[HSE] NbRhCu4 (F-43m), at 6 GPa: calculated Eg = 0.00 eV
[r2SCAN with HSE06 band edges] α-PbO2-type GeO2 (Pbcn), F_O (remark: further charges may be stable): (0/+) thermodynamic transition level above the valence band edge = 3.96 eV, donor ionization energy (0/+) = 0.02 eV
[GGA-PBEsol] LiVF6 (C2/m), +1.2% uniaxial strain along [001]: calculated minimum direct band gap = 3.124 eV
[r2SCAN with HSE06 band edges] Mg2ZnO3 (P-3m1), H_i, in the growth that favours it most: E_form at the VBM (q = +1) = -0.90 eV, E_form at the VBM (q = -1) = 7.82 eV